Computed values

perturbation theory (r²SCAN) predicts that antimony(III) sulfide (Sb₂S₃) (Pnma) has a high-frequency dielectric constant used as input to AMSET of 11.2.
perturbation theory (r²SCAN) gives AgAsNaSb (Pna2₁) (temperature: 900, bands: hse06, carriers: electrons, doping: 19) a high-frequency dielectric constant used as input to AMSET of 14.3.
perturbation theory (r²SCAN) gives beryllium polonide (BePo) (P6₃mc) (temperature: 900, bands: hse06, carriers: electrons, doping: 19) a high-frequency dielectric constant used as input to AMSET of 8.2.
perturbation theory (r²SCAN) predicts that ordered PtSn₀.₅Si₀.₅Se (R3) (temperature: 900, bands: hse06, carriers: holes, doping: 19) has a high-frequency dielectric constant used as input to AMSET of 19.1.